Calculations on tetragonal ZnBeSn2N4 (I-4, tetragonal) with r²SCAN yield a net magnetic moment of 0.00 μB/formula unit.
Calculations on trigonal TiTa2Ni3 (P-3, trigonal) with PBE yield a net magnetic moment of 0.00 μB/formula unit.
Calculations on rhombohedral SrPbS2 (R-3m, rhombohedral) with r²SCAN yield a net magnetic moment of 0.00 μB/formula unit.
Calculations on monoclinic BaCeBS4 (P21/m, monoclinic) with r²SCAN yield a net magnetic moment of 0.00 μB/formula unit.
With r2SCAN+rVV10, we obtain for rhombohedral Bi6SeO12 (R-3, rhombohedral) a net magnetic moment of 0.00 μB/formula unit.
With PBE+U, we obtain for SrCr2Ga2O7 (C2/c) (remark: another spin order may be lower) a net magnetic moment of 6.0 μB/formula unit.
Calculations on orthorhombic Cs2MnV2O6Cl2 (Cmm2, orthorhombic) with r2SCAN+U yield a net magnetic moment of 0.00 μB/formula unit.
With r²SCAN, we obtain for InZr2CS2 (P-3m1) a net magnetic moment of 0.00 μB/formula unit.
Calculations on orthorhombic SrTiSi2O7 (Cmcm, orthorhombic) with r2SCAN+rVV10 yield a net magnetic moment of 0.00 μB/formula unit.
With PBEsol, we obtain for IrCo7 (Fmmm) (remark: another spin order may be lower) a net magnetic moment of 11.50 μB/formula unit.
With PBE+U, we obtain for monoclinic Rb2Fe3HfF12 (C2/m, monoclinic) (remark: another spin order may be lower) a net magnetic moment of 4.00 μB/formula unit.
Calculations on trigonal CaYNi2Ge2 (P-3m1, trigonal) with PBEsol yield a net magnetic moment of 0.00 μB/formula unit.
With r2SCAN+U, we obtain for La2MgNiO5 (I4/mmm) a net magnetic moment of 0.00 μB/formula unit.
With r²SCAN, we obtain for HfTaTi2O8 (Cmm2) (remark: another spin order may be lower) a net magnetic moment of 1.00 μB/formula unit.
With r2SCAN+rVV10, we obtain for Tl2Cu2HfSe4 (C2/m) a net magnetic moment of 0.00 μB/formula unit.
With PBEsol, we obtain for orthorhombic TiMnIr (Imma, orthorhombic) a net magnetic moment of 0.00 μB/formula unit.
With PBEsol, we obtain for Hf2VTe6 (C2/m) (remark: other calculations of this phase find no net moment) a net magnetic moment of 1.61 μB/formula unit.
With rev-vdW-DF2, we obtain for rhombohedral Sb2Po2Se (R-3m, rhombohedral) a net magnetic moment of 0.00 μB/formula unit.
Calculations on Nd2MgGeO6 (P21/c) with r²SCAN (remark: 4f moments left out) yield a net magnetic moment of 0.00 μB/formula unit.
With r2SCAN+rVV10, we obtain for trigonal Mn2TeO6 (P-31c, trigonal) a net magnetic moment of 0.00 μB/formula unit.
Calculations on trigonal Y3C2 (P-3m1, trigonal) with vdW-DF3-opt2 yield a net magnetic moment of 0.00 μB/formula unit.
With r²SCAN, we obtain for Li3Y3Sb4 (I-43d) a net magnetic moment of 0.00 μB/formula unit.
Calculations on orthorhombic CoNi4Ag3 (Cmmm, orthorhombic) with LDA (remark: another spin order may be lower) yield a net magnetic moment of 3.58 μB/formula unit.
Calculations on triclinic KNiRuO4 (P-1, triclinic) with r2SCAN+U (remark: the magnetic order is undecided) yield a net magnetic moment of 1.00 μB/formula unit.